Calculated properties

Calculations on NiCuAl4 (P3m1) with PBEsol yield a volume of the conventional unit cell of 83.29 Å³, a number of formula units Z of 1 and a volume per atom of 13.88 Å³. Calculations on NbMoN2 (P-6m2) with PBE yield a volume of the conventional unit cell (Z = 1) of 41.72 Å³. Calculations on Zn3Al2Se6 (R3) with MACE-MPA-0 (machine-learned potential) yield a volume of the conventional unit cell (hexagonal axes, 33 atoms) of 819.2 Å³. Calculations on V3NbFe2 (P4/mmm) with LDA yield a volume of the conventional unit cell of 74.19 Å³ and a number of atoms in the cell of 6. With LDA, we obtain for Sc2PN (P4/mmm) a volume of the conventional unit cell (Z = 1) of 57.51 Å³. With MACE-MPA-0 (machine-learned potential), we obtain for Mg7S3Te4 (Imm2) a volume of the conventional unit cell (28 atoms) of 821.2 Å³. Calculations on Ba3ZnP2S (P4/mmm) with PBE yield a volume of the conventional unit cell of 235.7 Å³ and a number of atoms in the cell of 7. With HSE06, we obtain for Li3GaSiO5 (Pna21) a volume of the conventional unit cell of 407.2 Å³, a number of formula units Z of 4 and a volume per atom of 10.18 Å³. Calculations on OsO2 (P42/mnm) with MACE-MPA-0 (machine-learned potential) yield a volume of the conventional unit cell of 65.24 Å³, a number of atoms in the cell of 6 and a volume per atom of 10.87 Å³. Calculations on B2 MnNi with PBEsol yield a volume of the conventional unit cell (2 atoms) of 23.64 Å³. With r2SCAN, we obtain for YZnGaO4 (P31m) a volume of the conventional unit cell (Z = 6) of 514.5 Å³. Calculations on LiMn2Rh3 (P4/mmm) with r2SCAN yield a volume of the conventional unit cell of 79.24 Å³ and a number of atoms in the cell of 6. Calculations on NaCu2N (P4/mmm) with MACE-MPA-0 (machine-learned potential) yield a volume of the conventional unit cell of 67.91 Å³ and a number of formula units Z of 1. Calculations on CoPt4 (I4/mmm) with r2SCAN yield a volume of the conventional unit cell of 145.3 Å³ and a number of formula units Z of 2. Calculations on Mg6Zn2SeS5Te2 (Fmm2) with r2SCAN yield a volume of the conventional unit cell of 1571 Å³ and a number of atoms in the cell of 64. Calculations on Ba3(BO3)As (P63/mmc) with HSEsol yield a volume of the conventional unit cell (16 atoms) of 356.3 Å³. With r2SCAN, we obtain for CsK2CdF5 (Immm) a volume of the conventional unit cell (18 atoms) of 351.3 Å³. Calculations on W2GeSiO8 (Cmmm) with MACE-MPA-0 (machine-learned potential) yield a volume of the conventional unit cell of 252.8 Å³ and a number of formula units Z of 2. With SCAN, we obtain for Li3Al2 (R-3m) a volume of the conventional unit cell (hexagonal axes) of 241.5 Å³ and a number of atoms in the cell of 15. With r2SCAN+D4, we obtain for Ti3SeS (P4/nmm) a volume of the conventional unit cell of 176.1 Å³ and a number of atoms in the cell of 10. Calculations on RbHgScF6 (P312) with N12 yield a volume of the conventional unit cell of 173.5 Å³ and a number of atoms in the cell of 9. Calculations on Ag4AuSn (Amm2) with r2SCAN yield a volume of the conventional unit cell (Z = 2) of 221.9 Å³. With PET-OMat-S+D3(BJ) (machine-learned potential), we obtain for Cd7S5Se2 (R3m) a volume of the conventional unit cell (hexagonal axes) of 1098 Å³ and a number of atoms in the cell of 42. With r2SCAN+rVV10, we obtain for ordered Si2.5Ge0.5P4 (R-3m) a volume of the conventional unit cell (hexagonal axes, 42 atoms) of 726.0 Å³ and a volume per atom of 17.29 Å³. With r2SCAN, we obtain for WO3 (Cmcm) a volume of the conventional unit cell of 224.8 Å³, a number of formula units Z of 4 and a volume per atom of 14.05 Å³. Calculations on Mg2CdSc6In3 (C2/m) with PET-MAD-S 1.6 (machine-learned potential) yield a volume of the conventional unit cell (Z = 2) of 536.4 Å³. With PBE, we obtain for ZrVC2 (P4/mmm) a volume of the conventional unit cell of 44.87 Å³, a number of atoms in the cell of 4 and a volume per atom of 11.22 Å³. Calculations on TaNb7 (I4/mmm) with r2SCAN yield a volume of the conventional unit cell of 288.6 Å³ and a number of formula units Z of 2. Calculations on LiScCoSn (F-43m) with r2SCAN yield a volume of the conventional unit cell (16 atoms) of 255.4 Å³. Calculations on CaMg5P4 (P-3m1) with PBEsol yield a volume of the conventional unit cell of 201.7 Å³ and a number of formula units Z of 1. With r2SCAN+rVV10, we obtain for TiSeS (P-3m1) a volume of the conventional unit cell (Z = 8) of 497.0 Å³. With r2SCAN+rVV10, we obtain for CsPb2F6 (Fm-3m) a volume of the conventional unit cell (36 atoms) of 792.4 Å³.